Simulation summary

We ran r²SCAN on a neutral Se-on-Sn antisite in a sheet of PdSnSe4 (36-atom cell) and found that its height between the outermost atoms is 3.006 Å, its mean outward shift of the defect site's first shell of neighbours is -0.034 Å and its largest shift of a host atom is 0.048 Å.